DFT results

Task: estimate the PBEsol+D3(BJ) result for tetragonal ZnSiSb2 (I-42d) (remark: doubtful).
Answer: average electron effective mass 0.04 m_0

Task: estimate the r2SCAN+rVV10 result for triclinic C6H8IN3O2 (P-1).
Answer: average electron effective mass 6.50 m_0

Task: estimate the r2SCAN+rVV10 result for Ba5Bi2 (C2/c).
Answer: average electron effective mass 1.40 m_0

Task: estimate the DFT-PBEsol result for monoclinic AlBi2S4Cl (C2/m) (under an applied pressure of 1.5 GPa) (remark: doubtful: it relaxed to a cell whose proportions differ from the given one's by over 8%).
Answer: average electron effective mass 0.27 m_0

Task: estimate the rev-vdW-DF2 result for monoclinic titanium sulfide (TiS3) (P2_1/m) (remark: doubtful: the gap is so narrow that the bands may be inverted).
Answer: average electron effective mass 0.84 m_0

Task: estimate the r2SCAN+rVV10 result for Rb2NbI4Cl2 (C2/m).
Answer: average electron effective mass 3.90 m_0

Q: What does DFT (LDA) give for tetragonal Ga2Se2Te (I4_1md)?
A: The average electron effective mass is 0.15 m_0.

Q: What does DFT-r2SCAN give for AgCrZrS4 (Imma)?
A: The average electron effective mass is 0.56 m_0.